First-principles data

PBEsol+SOC run on V2MgO5 (Cmcm, orthorhombic), +3.38% shear deformation between [001] and [100] finished: magnetic moment per atom = 0.25 μB per atom
r²SCAN run on CuCo6Fe(100) surface (Fm-3m, cubic) finished: surface energy per unit area = 2.38 J m⁻²
HSE06 with r2SCAN's spin-orbit shift run on 2D heterostructure MoSe2/WSTe finished: calculated bandgap of WSTe = 1.65 eV, calculated bandgap of MoSe2 = 1.79 eV
HSE06 run on IrGaLi4O6 (C2, monoclinic) finished: calculated minimum direct band gap = 1.43 eV